## Pt2GeSi (P21)
PET-OMat-S (machine-learned potential) results
volume of the conventional unit cell: 128.1 Å³
number of formula units Z: 2

## Ca3InGeI5 (P3m1)
optB86b-vdW results
volume of the conventional unit cell (10 atoms): 369.7 Å³

## Ca2H2Br (P-3m1)
DFT (LDA) results
volume of the conventional unit cell: 85.05 Å³
number of formula units Z: 1
volume per atom: 17.01 Å³

## InGaSe3S2 (Cc)
DFT (r2SCAN) results
volume of the conventional unit cell: 745.9 Å³
number of formula units Z: 4
volume per atom: 26.64 Å³

## Cs2CoO3 (Cmce)
r²SCAN+U results
volume of the conventional unit cell (48 atoms): 1040 Å³
volume per atom: 21.67 Å³

## CsSbSe2 (R3m)
N12 results
volume of the conventional unit cell (hexagonal axes): 386.9 Å³
number of formula units Z: 3
volume per atom: 32.24 Å³

## CaFe4Sb12 (Im-3)
PET-OMat-S (machine-learned potential) results
volume of the conventional unit cell (34 atoms): 775.7 Å³
volume per atom: 22.81 Å³

## CsMo2Se6 (Fd-3m)
SevenNet-0 (machine-learned potential) results
volume of the conventional unit cell: 2259 Å³
number of atoms in the cell: 72

## Ni2Al (Pnma)
DFT (r2SCAN) results
volume of the conventional unit cell (Z = 4): 134.6 Å³

## Al3GaO6 (Pc)
DFT-PBEsol results
volume of the conventional unit cell: 172.5 Å³
number of formula units Z: 2
volume per atom: 8.623 Å³

## Y6Zn5 (Immm)
DFT (r2SCAN) results
volume of the conventional unit cell: 532.2 Å³
number of formula units Z: 2

## Mg5ZnS5Se (P2)
PET-OMAD-S (machine-learned potential) results
volume of the conventional unit cell: 270.3 Å³
number of formula units Z: 1

## Au (Fm-3m)
EAM (force field) results
volume of the conventional unit cell: 67.92 Å³
number of atoms in the cell: 4

## hcp Sn (P63/mmc)
PET-MAD-S 1.6 (machine-learned potential) results
volume of the conventional unit cell: 54.15 Å³
number of atoms in the cell: 2

## SrHfAs2 (R-3m)
hybrid DFT (HSE06) results
volume of the conventional unit cell (hexagonal axes, Z = 3): 295.4 Å³

## CoCuAl12 (R-3)
DFT (r2SCAN) results
volume of the conventional unit cell (hexagonal axes): 622.5 Å³
number of formula units Z: 3